Ba4MgO5 [Cmc21, no. 36] by DFT (r2SCAN) -> cell volume V (Z = 4) 802.8 Å³, volume per atom 20.07 Å³
MgHg2Zn2Se5 [I-4m2] by hybrid DFT (HSE06) -> volume of the conventional unit cell 523.9 Å³, number of atoms in the cell 20